First-principles data

| compound | space group | observed | method | result |
|---|---|---|---|---|
| La3AlCrS7 | P21 | - | DFT (r2SCAN) | energy above the convex hull 0.0 meV atom⁻¹; cohesive energy E_c 5.32 eV per atom; D_calc 4.33 g/cc |
| NaPb2ScO6 | R3 | - | DFT (r2SCAN) | energy above the convex hull 32 meV atom⁻¹; cohesive energy E_c 4.59 eV per atom; D_calc 7.23 g/cc; formation energy per atom including spin-orbit coupling -1.764 eV per atom |
| α-PbO2-type GeO2 | - | GeO2 (argutite, P42/mnm): density 6.28 g/cm³ (from X-ray cell); GeO2 (phase not stated): cohesive energy 340.9 kcal/mol | DFT (r2SCAN) | energy above the convex hull 36 meV atom⁻¹; cohesive energy E_c 4.97 eV per atom; D_calc 6.35 g/cc |
| RbSnVCl6 | P312 | - | r²SCAN+U+rVV10 | energy above the convex hull 87 meV atom⁻¹; D_calc 2.79 g/cc; formation energy per atom including spin-orbit coupling -1.520 eV per atom |
| Rb3NpF6 | P21/c | - | r²SCAN+U | energy above the convex hull 49 meV atom⁻¹; D_calc 4.56 g/cc |
| Na2Co2TeO6 | C2/m | - | r²SCAN+U | energy above the convex hull 0.0 meV atom⁻¹; D_calc 4.87 g/cc; formation energy per atom including spin-orbit coupling -1.544 eV per atom |
| Li2PbCdF8 | Cmmm | - | DFT (r2SCAN) | energy above the convex hull 73 meV atom⁻¹; cohesive energy E_c 3.70 eV per atom; D_calc 5.22 g/cc; formation energy per atom including spin-orbit coupling -2.503 eV per atom |
| FeMo2Se4 | P-1 | - | DFT (r2SCAN) | energy above the convex hull 106 meV atom⁻¹; cohesive energy E_c 4.26 eV per atom; D_calc 6.41 g/cc |